compound  symmetry  functional  magnetic moment [μB/formula unit]
Cd3Cl2Te2  Amm2  r²SCAN+rVV10  0.00
TaPtAl  F-43m  DFT-HSE06  0.00
Fe2Co4GaSi  R-3m  DFT-r2SCAN  11.00
intermetallic La3Th4Sc4  I4/mmm  DFT-PBEsol  0.00
titanium iron germanide TiFeGe2  Pbam  DFT-r2SCAN  0.00
yttrium aluminum germanide YAl2Ge2  P-3m1  DFT-r2SCAN  0.00
barium oxide Ba4O3  R-3m  optB86b-vdW  0.00
tetragonal double perovskite CdO6Sr2W  -  PBE0  0.00
intermetallic Hf2CrIr  P4/mmm  DFT-HSE06  0.97
Ba3N2  R-3m  rev-vdW-DF2  0.00
Rb2CaMgBi2  Pccm  r²SCAN+rVV10  0.00
titanium niobium palladium carbide Ti7Nb8PdC16  P-1  DFT-r2SCAN  0.00